Simulation summary

| formula | space group | system | functional | remark | result | expt. |
|---|---|---|---|---|---|---|
| rhombohedral CsUBr₆ (cesium hexabromouranate(V)) | R-3m, No. 166 | - | r2SCAN+U | - | separation of the two highest valence bands in the VBM spin channel 0.28 eV | - |
| monoclinic C₁₄H₁₀Cl₂N₄ | C2/c, No. 15 | - | r2SCAN+rVV10 | - | hole effective mass at 11° from the a axis 8.7 m_e; hole mass 11° off the ab-plane normal 19 m_e; b-axis hole effective mass 30 m_e | - |
| rhombohedral CaPd₄Zn₂Ga | R-3m, No. 166 | - | r2SCAN meta-GGA | - | formation energy per atom -0.6 eV atom⁻¹ | - |
| monoclinic Mn₅O₈ | C2/m, No. 12 | (1 1 0) facet, top layer O, then O and Mn, from the bulk band edges | HSE06 hybrid DFT | - | valence band maximum below the vacuum level 7.0 eV | - |
| delafossite silver indium oxide | - | fluorine substitutional on oxygen (F_O), atomic chemical potentials pinned by the products of host decomposition | r2SCAN with HSE06 band edges | further charges may be stable | formation energy at the VBM for charge state +1 -0.18 eV; formation energy at the VBM for charge state 0 1.37 eV | - |
| cubic Ag₃VTe₄ | P-43m, No. 215 | - | HSE06 hybrid DFT | - | computed electronic band gap 1.4 eV | - |
| Dy2SnS5 | Pbam | - | r2SCAN meta-GGA | - | effective hole mass parallel to a 0.59 m_e; b-axis hole effective mass 1.6 m_e; c-axis hole effective mass 1.8 m_e | - |
| gahnite (zinc aluminate) | - | - | optB88-vdW | - | single-crystal elastic constant C33 285 GPa; single-crystal elastic constant C44 141 GPa; single-crystal elastic constant C66 141 GPa | C44 139 GPa (spinel, single crystal, 298 K, Brillouin scattering) |